Q: What does r²SCAN give for Hf$_6$FeSn$_2$ (space group P$\bar{6}$2m)?
A: The calculated bandgap is 0.00 eV.

Task: estimate the r²SCAN result for Sr$_2$AuZn$_2$ (space group C2/m).
Answer: calculated bandgap 0.00 eV

Task: estimate the r²SCAN result for pyrochlore gadolinium zirconate.
Answer: calculated bandgap 3.55 eV

Task: estimate the HSE result for BP$_3$N$_6$ (space group C2).
Answer: calculated bandgap 3.93 eV

Q: What does GGA-PBEsol give for the (010) surface of TaSiC2 (space group Cm) (8.1 Å film)?
A: The calculated bandgap is 0.00 eV.

Q: What does r2SCAN+rVV10 give for SrCaSe2 (space group P4/nmm)?
A: The calculated bandgap is 2.51 eV.

Task: estimate the r²SCAN result for HfCoBC (space group P4/nmm).
Answer: calculated bandgap 0.00 eV

Task: estimate the B3LYP result for antifluorite magnesium germanide.
Answer: calculated bandgap 1.19 eV
Measurements on Mg2Ge (Fm-3m) find a band gap of 0.55 eV (polycrystal, thermal gap, extrapolated to 0 K).

Q: What does HSE give for K2B2Se3O10 (space group Pnma)?
A: The calculated bandgap is 5.65 eV.

Q: What does M08-SO give for Ga$_2$Al$_4$AsP$_5$ (space group P3m1)?
A: The calculated bandgap is 3.95 eV.

Task: estimate the HSE result for CrNb$_4$C$_2$S$_4$ (space group P2/m).
Answer: calculated bandgap 0.00 eV

Task: estimate the rev-vdW-DF2 result for ordered Hf$_{0.5}$Ti$_{1.5}$CN (space group I4/mmm).
Answer: calculated bandgap 0.00 eV